Simulation summary

compound & symmetry & theory & remark & result \\
\hline
NaFeSe2O8 & C2/m & r²SCAN & other calculations of this phase find no net moment & net magnetic moment 4.99 μB per formula unit \\
Ba2BN2Br & R-3m & r²SCAN+rVV10 & - & net moment 0.00 μB/formula unit \\
Ti2Nb3VN6 & Cm & r²SCAN & another spin order may be lower & magnetic moment per formula unit 1.17 μB \\
CoMn$_2$Ge$_2$ & P$\bar{6}$m2, #187 & r²SCAN & - & net magnetic moment 0.00 μB/formula unit \\